Calculated properties

4H-silicon carbide (P6₃mc, #186), Cl_C-Mg_Si / HSE06 / net spin moment (charge +1) 0 μB / net spin moment (charge 0) 1 μB / net spin moment (charge -1) 0 μB
wurtzite beryllia, Li_Be-V_O / HSE06 / net spin moment (charge +1) 0 μB / net spin moment (charge 0) 1 μB / net spin moment (charge -1) 0 μB
low quartz (silicon dioxide), C_Si-V_Si / HSE06 (remark: C_Si–v_Si(-2) has rearranged away from the named sites; the host may rearrange around C_Si–v_Si(-2); C_Si–v_Si(-2) may not be converged; C_Si–v_Si can rearrange into a lower defect) / net spin moment (charge -2) 0 μB
wurtzite GaN (P63mc), Sc on Ga's site next to interstitial F / HSE06 (remark: Sc_Ga–F_i(+1) can rearrange into a lower defect; Sc_Ga–F_i can rearrange into a lower defect; the host may rearrange around Sc_Ga–F_i(+1)) / net spin moment (charge +1) 0 μB